crystal & space group & functional & calculated smallest direct gap including spin–orbit coupling (SOC) [eV] \\
\hline
HISeZr & R3m & r2SCAN+rVV10 & 2.01 \\